Within r2SCAN meta-GGA, Au3In (Pm-3m) is found to have a volume of the unit cell of 73.60 Å³ and a number of formula units Z of 1.
half-Heusler HfPtGe (F-43m, No. 216) was studied in r2SCAN meta-GGA, where its cell volume (12 atoms) equals 230.1 Å³.
Within r2SCAN meta-GGA, WBe12 (I4/mmm, No. 139) is found to have a cell volume of 217.1 Å³ and a number of formula units Z of 2.
Within DFT (PBEsol), Li2CdSiSe4 (I-4, No. 82) is found to have a cell volume of 380.9 Å³, a number of atoms in the cell of 16 and a volume per atom of 23.81 Å³.
Within PBE+D3(BJ), MoPtSe4 (P-6m2, No. 187) is found to have a volume of the unit cell (Z = 1) of 120.1 Å³.
Within BEEF-vdW, ZrVS4 (P2/m) (remark: doubtful: it relaxed to a cell whose proportions differ from the given one's by over 8%) is found to have a conventional cell volume of 131.4 Å³, a number of formula units Z of 1 and a volume per atom of 21.90 Å³.
Within PET-MAD-S 1.6 (machine-learned potential), Zn4SSe3 (Pmmm, No. 47) is found to have a unit cell volume of 145.0 Å³, a number of formula units Z of 1 and a volume per atom of 18.13 Å³.
Within HISS, Ti3GaN2 (P63/mmc) is found to have a cell volume of 137.3 Å³ and a number of atoms in the cell of 12.
Within DFT (PBEsol), Ti3Co3Ge2Si (P-6, No. 174) is found to have a unit-cell volume of 117.3 Å³ and a number of atoms in the cell of 9.
K4CrAgAs2 (Pmma, No. 51) was studied in r2SCAN meta-GGA, where its unit cell volume (Z = 2) equals 480.2 Å³ and its volume per atom equals 30.01 Å³.
InVP2Br2 (P-6m2, No. 187) was studied in DFT-LDA, where its unit cell volume (Z = 1) equals 130.9 Å³.
Ca11Te9Br4 (C2/m) was studied in r2SCAN+rVV10, where its cell volume equals 1600 Å³ and its number of formula units Z equals 2.
MoB2O6 (P1, No. 1) was studied in r2SCAN meta-GGA, where its cell volume V (Z = 1) equals 115.0 Å³.
Within HSEsol, CuCd2GaTe4 (I-42m, No. 121) is found to have a unit cell volume (16 atoms) of 482.7 Å³.
Within MACE-MPA-0 (machine-learned potential), YMo2B6 (P6/mmm, No. 191) is found to have a volume of the unit cell (9 atoms) of 87.38 Å³.
Within r2SCAN meta-GGA, Sr2MgIrO6 (Fm-3m, No. 225) is found to have a volume of the conventional unit cell (40 atoms) of 491.2 Å³.
Within PET-MAD-S 1.6 (machine-learned potential), RaMgBiH (P3m1) is found to have a cell volume of 117.7 Å³ and a number of formula units Z of 1.
Within r2SCAN meta-GGA, CaGaF5 (Immm, No. 71) is found to have a cell volume of 201.5 Å³ and a number of atoms in the cell of 14.
ordered Hg0.5Cd0.5Se (Pmn2_1, No. 31) was studied in r2SCAN+rVV10, where its unit-cell volume (8 atoms) equals 229.7 Å³.
KZn2BO3Cl2 (R32, No. 155) was studied in HSE06 hybrid DFT, where its volume of the conventional unit cell (hexagonal axes, 27 atoms) equals 571.2 Å³.
YFe2Br (P-3m1, No. 164) was studied in r2SCAN+rVV10, where its conventional cell volume equals 171.4 Å³ and its number of formula units Z equals 2.
Within r2SCAN+rVV10, Cs3YSb2 (Ibam, No. 72) is found to have a conventional cell volume of 1183 Å³ and a number of atoms in the cell of 24.
TaSi4C5 (R3m, No. 160) was studied in PET-OMat-S (machine-learned potential), where its unit cell volume (hexagonal axes, Z = 3) equals 337.4 Å³.
TiNb3Al8 (Cm, No. 8) was studied in DFT (PBEsol), where its unit-cell volume equals 379.8 Å³ and its number of atoms in the cell equals 24.